DFT results

Ca₂NiPtO₆ in P2₁/c, #14, for T = 600 K; r²SCAN+U (remark: metallic, and in good metals electrons carry most of the heat; the lattice part leaves out scattering by electrons, so may be too high); κ_lat (a axis): 1.9 W m⁻¹ K⁻¹; phonon thermal conductivity along b: 2.1 W m⁻¹ K⁻¹; κL along c: 2.1 W m⁻¹ K⁻¹
PdCu₂Au₂ in Cmc2₁, #36; r²SCAN; calculated band gap: 0.00 eV
LaSnSbSe6 in P312; r²SCAN; calculated band gap: 0.31 eV
hexagonal Pd₂Si(10-10)/hexagonal Tm(10-11); r²SCAN+rVV10; ideal work of separation: 3.81 J m⁻²; shortest film–substrate distance: 2.69 Å; contact potential: 1.39 eV
CdGePAs in Cc, #9; vdW-DF3-opt2 (remark: doubtful: the gap is so narrow that the bands may be crossed or inverted); calculated band gap: 0.14 eV
cubic ZnSe(100)/rock-salt NiO(100); r²SCAN+rVV10; ideal work of separation: 0.954 J m⁻²; shortest film–substrate distance: 2.01 Å; interface dipole potential: 0.708 eV
C20H12ClFO2S in P-1; r²SCAN+rVV10; average volume per atom: 10.4 A^3/atom
Li₆CoCl₈ in Fm-3m, #225; HSE; largest unsigned sphere-projected magnetic moment among cobalt sites: 2.69 μ_B
Y₂MnCrO₆ in P2₁/c, #14; HSE; high-frequency dielectric constant ε∞: 4.76; RI: 2.18; birefringence: 0.066; optical reflectivity at photon energies below Eg: 0.138; αe: 14.7 Å³ per formula unit
MgZr₄Rh₅ in P4/mmm, #123; r²SCAN; Vzz(Mg): -0.10 ×10²¹ V/m²; quadrupole asymmetry parameter for magnesium: 0.00; magnitude of CQ(Mg): 0.463 MHz; position of the highest-frequency peak in the magnesium NQR spectrum: 0.139 MHz
hexagonal SrAgP(10-10)/tetragonal AlInP₂(112) [zincblende (110)], fit 2; r²SCAN+rVV10; ideal work of separation: 0.891 J m⁻²; shortest film–substrate distance: 2.38 Å; interface dipole potential: -1.41 eV
InSe3 in P1; r²SCAN and r²SCAN+rVV10; total (electronic + ionic) dielectric constant: 14.3
GeSbTe in Pnna; HSE; calculated band gap: 1.14 eV
MgSc₂Ir in Fm-3m, #225; r²SCAN; DOS within ~0.4 eV of EF: 0.633 states/eV per atom
AlPO4 in P21; r²SCAN; Vzz(Al): 0.26 ×10²¹ V/m²; quadrupole asymmetry parameter for aluminum: 0.74; magnitude of CQ(Al): 0.921 MHz; position of the highest-frequency peak in the aluminum NQR spectrum: 0.254 MHz; Vzz(P): 0.44 ×10²¹ V/m²; quadrupole asymmetry parameter for phosphorus: 0.23
Mg3Al2Si3O12 in Ia-3d; r²SCAN+U, scaled to measurement; Eem(Mn²⁺) from r²SCAN+U: 2.13 eV
25.9In₂O₃–35HfO₂–14Ga₂O₃–25.2ZnO glass (mol%); r²SCAN+rVV10 (remark: a learned potential made the glass); electronic dielectric constant εel: 4.15; ε_static: 17.1
W3Mo3Pt2 in P4mm; HSE; DOS within ~0.4 eV of EF: 0.623 states/eV per atom
conichalcite CaCu(AsO₄)(OH); r²SCAN; rms vibrational amplitude of H in the a direction at 298 K: 0.147 Å; u_rms(H) along b at 298 K: 0.115 Å; u_rms of H along c at 298 K: 0.155 Å; rms vibrational amplitude of As in the a direction at 298 K: 0.066 Å; u_rms(As) along b at 298 K: 0.070 Å; u_rms of As along c at 298 K: 0.074 Å
RuSn₅Pb₃ in P-62m, #189; GGA-PBEsol; DOS within ~0.4 eV of EF: 0.570 states/eV per atom; G_VRH: 12.08 GPa; modulus of elasticity (Hill average): 33.83 GPa; elastic constant C11: 66.03 GPa; elastic constant C12: 52.87 GPa; elastic constant C13: 49.85 GPa
LiY2Si2 in P4/mbm; r²SCAN; mass per unit volume: 3.71 g/cm3; energy above the lowest-energy combination of other phases: 53 meV atom⁻¹; E_coh per atom: 4.54 eV per atom; Fermi-level density of states: 0.53 per eV per atom
Hf₂N₂Se in P6₃/mmc, #194, Al_Hf center; HSE; acceptor ionization energy (0/1-): 0.01 eV; (0/1-) acceptor level below the conduction band: 1.46 eV
HgSbAs in P3m1, #156; r²SCAN+rVV10; magnitude of CQ(As): 4.72 MHz; position of the highest-frequency peak in the arsenic NQR spectrum: 2.36 MHz
Rb₂AcPuTe₄ in P2/m, #10; r²SCAN+rVV10; nearest-neighbour Pu–Te distance: 3.19 Å; nearest-neighbour Ac–Te distance: 3.32 Å; nearest-neighbour Rb–Te distance: 3.61 Å
Cu₃V₄O₁₂ (110) in Im-3, #204; r²SCAN; surface energy: 0.71 J m⁻²
CuScOS in P4/nmm; r²SCAN; u_rms of Cu along c at 298 K: 0.172 Å; u_rms,⊥c(Cu, 298 K): 0.131 Å; u_rms of Sc along c at 298 K: 0.086 Å; u_rms,⊥c(Sc, 298 K): 0.085 Å; u_rms of O along c at 298 K: 0.095 Å; u_rms,⊥c(O, 298 K): 0.076 Å
Ta₂WMo₃ in P-3m1, #164; r²SCAN; mass per unit volume: 14.14 g/cm3; energy above the lowest-energy combination of other phases: 7 meV atom⁻¹; E_coh per atom: 6.94 eV per atom; Fermi-level density of states: 0.47 per eV per atom
V₂Pd₅Pt in Pbam, #55; r²SCAN; maximum spin moment within an atomic sphere: 1.79 μ_B; total energy of the lowest non-AM ordering minus that of the lowest AM ordering: -44 meV per magnetic atom
SrLa₂MgN in P4/mmm, #123; r²SCAN+rVV10; elastic stiffness C11: 92.1 GPa; elastic stiffness C12: 49.9 GPa; elastic stiffness C13: 27.1 GPa; elastic stiffness C33: 69.4 GPa; elastic stiffness C44: 31.4 GPa; elastic stiffness C66: 32.0 GPa
Rb₃BaMg₂Cl₉ in P-3m1, #164; r²SCAN+rVV10; conduction-band effective mass parallel to the ab plane: 0.55 mₑ; effective mass of electrons along the crystallographic c axis: 0.50 mₑ
BaZnSbF in P4/nmm; r²SCAN; Vzz(F): 0.05 ×10²¹ V/m²; quadrupole asymmetry parameter for fluorine: 0.00
Y₅O₄(SeO₃)₂Cl₃ in C2/m, #12; HSE; calculated direct band gap: 5.63 eV; calculated SOC-corrected band gap: 5.42 eV